YSc₂Ge [P4/mmm] | r2SCAN (remark: the magnetic order is undecided) | total magnetic moment per atom 0.22 Bohr magnetons per atom
Ca₂RhCu [Amm2] | r2SCAN | cell volume per atom 22.8 A^3/atom
C₁₂H₁₃F₃N₂O₅ [P1] | r2SCAN+rVV10 | elastic stiffness C44 9.5 GPa | elastic stiffness C55 8.4 GPa | elastic stiffness C66 17.5 GPa | elastic stiffness C14 -2.2 GPa | elastic stiffness C15 -2.5 GPa | elastic stiffness C16 11.2 GPa
Sn3Te2Se [Immm] | HSE06 | calculated energy band gap 0.00 eV
ScNi₉Al₂ [P4/mmm] | r2SCAN | partial DOS of Sc 3d states at E_F per eV and Sc atom 0.19 | partial DOS of Ni 3d states at E_F per eV and Ni atom 0.67 | partial DOS of Al 3p states at E_F per eV and Al atom 0.12
BaCaCu [Cmcm] | r2SCAN (remark: metallic, and in good metals electrons carry most of the heat) | Debye temperature T_D 164 K | lower limit of lattice thermal conductivity 0.31 W/m·K
ordered Si₁.₅Ge₀.₅C [I-4m2], (100) in-plane biaxial strain of +3% | PET-MAD-S 1.6 (machine-learned potential) | strain energy 22.57 meV per atom | average in-plane stress (tensile positive) 8.901 GPa
ZnSnAs₂ (100) on an AlInAs₂ (001) [zincblende (100)] substrate, coincidence cell 3 | r2SCAN+rVV10 with dielectric-dependent hybrid r2SCAN band edges (remark: not checked against measurements) | valence band step from AlInAs₂ to ZnSnAs₂ 0.44 eV | conduction band step from AlInAs₂ to ZnSnAs₂ -0.53 eV
TiO₂ glass, Co_Ti, mean of the individual site values | HSE06 (remark: this method missed its lab check; a learned potential made the glass) | -1 → 0 charge transition level above the valence band top, atoms fixed in the relaxed structure of charge state -1 0.39 eV | unrelaxed charge transition level, energy below E_CBM, -1 → 0 in the -1 geometry 3.84 eV
CaAg3Al2 [Cmmm] | r2SCAN | Al quadrupolar coupling constant C_Q (absolute value) 3.74 MHz | highest Al NQR frequency 1.03 MHz
NiPd₂Sn₈ [P-1] | r2SCAN | partial DOS of Ni 3d states at E_F per eV and Ni atom 0.42 | partial DOS of Pd 4d states at E_F per eV and Pd atom 0.19 | partial DOS of Sn 5s states at E_F per eV and Sn atom 0.082 | partial DOS of Sn 5p states at E_F per eV and Sn atom 0.44
Hf2ZrSeTe5 [P3m1], at 2 GPa | r2SCAN+D3(BJ) | wavenumber of the lowest-lying optical phonon at the Brillouin zone centre (negative if imaginary) 23.28 cm⁻¹
Fe₂Pd₈As [C2/m] | r2SCAN+SOC | iron orbital moment m_orb for the [0.15 0 1] spin direction 0.050 μB
Ca2CeZrN4 [P2/m] | r2SCAN | convex hull distance ΔE_hull 22 meV per atom | cohesive energy per atom 5.75 eV per atom | density 5.28 g/cm3
BaAuO₂(11-20) surface [P6₃/mmc], d_slab = 10.5 Å | mTASK | E_vac − E_F 4.08 eV
beta-MgMoO4 [C2/m] | r2SCAN with HSE06 band edges | p-type Fermi-level pinning energy relative to the valence band maximum 1.34 eV